Simulation summary

crystal & space group & theory & remark & result \\
\hline
MgZnO2 & I-42d & rigid-ion Morse (force field) & - & cell volume V (32 atoms) 396.0 Å³ \\
Mg4Pd6SbAs & C2/m & DFT-PBEsol & - & unit cell volume 380.4 Å³; number of formula units Z 2; volume per atom 15.85 Å³ \\
HgCd3Zn4Te8 & R3m & DFT-HSE06 & - & cell volume (hexagonal axes) 1540 Å³; number of formula units Z 3 \\
CaMg3O12 & C2 & DFT-r2SCAN & - & cell volume V 319.9 Å³; number of formula units Z 2; volume per atom 9.997 Å³ \\
MnCoSi & Pnma & DFT-r2SCAN & - & cell volume (12 atoms) 144.0 Å³; volume per atom 12.00 Å³ \\
ZnPtSe2 & P-3m1 & MACE-MPA-0 (machine-learned potential) & - & cell volume V (Z = 1) 79.08 Å³ \\
MnRuCl6 & C2/c & r²SCAN+rVV10 & - & cell volume 727.4 Å³; number of atoms in the cell 32 \\
Ti2Pt & I4/mmm & DFT-HSE06 & - & unit cell volume (Z = 2) 94.52 Å³ \\
Sr2Pd2Al & Fdd2 & DFT-r2SCAN & - & cell volume V 986.8 Å³; number of atoms in the cell 40; volume per atom 24.67 Å³ \\
Ba2Au6Tl5Pb & Pm & DFT-r2SCAN & - & unit cell volume (14 atoms) 372.7 Å³; volume per atom 26.62 Å³ \\
C14 HfAl2 & P63/mmc & DFT-PBE & - & volume of the conventional unit cell 208.2 Å³; number of formula units Z 4; volume per atom 17.35 Å³ \\
Zr3ScAu4 & I4mm & MACE-MPA-0 (machine-learned potential) & - & unit-cell volume 319.2 Å³; number of formula units Z 2 \\
Ti3N2 & C2/m & DFT-r2SCAN & - & unit cell volume (Z = 4) 225.6 Å³; volume per atom 11.28 Å³ \\
α-YSF & P4/nmm & DFT-r2SCAN & - & unit-cell volume (6 atoms) 97.32 Å³ \\
Pt4SeS3O16 & Imm2 & DFT-PBEsol & doubtful: the cell isn't fully relaxed & unit cell volume (Z = 2) 555.0 Å³; volume per atom 11.56 Å³ \\
rock salt ZnS & Fm-3m & DFT-PBEsol & - & volume of the conventional unit cell (8 atoms) 126.6 Å³ \\
cubic Laves phase MgZn2 & - & optB86b-vdW & - & cell volume V (Z = 8) 390.6 Å³ \\
CdSn4Se5 & I4/m & DFT-PBEsol & - & cell volume (20 atoms) 512.5 Å³ \\
Sn3Bi6SbAs2 & C2/m & optPBE-vdW & - & volume of the conventional unit cell 751.4 Å³; number of formula units Z 2 \\
Mg5Pd4Co & P4/mmm & MACE-MPA-0 (machine-learned potential) & - & unit cell volume 156.7 Å³; number of formula units Z 1; volume per atom 15.67 Å³ \\
FeSi-type PtAl & - & RPBE & - & unit cell volume 120.9 Å³; number of atoms in the cell 8; volume per atom 15.11 Å³ \\
Ba4MnCuSi6 & Fmm2 & DFT-r2SCAN & not the ground state & unit cell volume 1246 Å³; number of formula units Z 4; volume per atom 25.97 Å³ \\
MgV4InN2 & P-6m2 & PET-MAD-S 1.6 (machine-learned potential) & - & unit cell volume 104.4 Å³; number of formula units Z 1 \\
CdBe2S2Se & Imm2 & DFT-r2SCAN & - & cell volume 219.7 Å³; number of atoms in the cell 12 \\